DFT results

When In4CrBr7 (C2/m, no. 12) is calculated with r2SCAN+U+rVV10, the J_s is 0.11 T and the spin polarization at the Fermi level is 16 %.
When Sc4GaTe (Pnma, no. 62) is calculated with DFT (r2SCAN), the J_s is 0.001 T and the spin polarization at the Fermi level is -1 %.
We ran DFT (r2SCAN) on Ca2MnAlSe5 (Cmc21, no. 36) and found that its J_s is 0.22 T and its spin polarization at the Fermi level is 100 %.
We ran r2SCAN+rVV10 on CsPb2PuBr8 (P2/m, no. 10) and found that its J_s is 0.13 T.
We ran DFT (r2SCAN) on ordered Ba0.5Sr1.5Au (C2/m, no. 12) and found that its J_s is 0.010 T and its spin polarization at the Fermi level is -9 %.
We ran DFT (r2SCAN) on FeCoPdPt (I-4m2, no. 119) and found that its J_s is 1.29 T and its spin polarization at the Fermi level is -41 %.
When EuCuP2O7 (P-1, no. 2) is calculated with DFT (r2SCAN), the J_s is 0.54 T and the spin polarization at the Fermi level is 100 %.
We ran r2SCAN+U+rVV10 on KMnCrCl5 (C2/c, no. 15) and found that its J_s is 0.056 T.
When Co5Ga (Cmmm, no. 65) is calculated with DFT (r2SCAN), the J_s is 1.55 T and the spin polarization at the Fermi level is -71 %.
When Fe3Se4 (P-1) is calculated with DFT (r2SCAN), the J_s is 0.30 T and the spin polarization at the Fermi level is -29 %. In the lab, Fe3Se4 (monoclinic, NiAs type with ordered vacancies, C2/m) shows a saturation magnetisation of 0.101 T (single crystal, 90 K, torque).
We ran DFT (r2SCAN) on HfFe2B2 (I4/mmm) and found that its J_s is 0.88 T and its spin polarization at the Fermi level is 14 %.
When TlRu2O8 (C2/m, no. 12) is calculated with DFT (r2SCAN), the J_s is 0.062 T and the spin polarization at the Fermi level is 96 %.
We ran r2SCAN+rVV10 on K3Y3PaS8 (R-3m, no. 166) and found that its J_s is 0.028 T.
When TlCu2O2(SeO4)2 (C2/m) is calculated with DFT (r2SCAN), the J_s is 0.052 T and the spin polarization at the Fermi level is -100 %.
When Fr2Cu3SnF12 (R-3m, no. 166) is calculated with r2SCAN+U, the J_s is 0.039 T.
When Li2TlCrF6 (C2/c) is calculated with r2SCAN+U, the J_s is 0.27 T.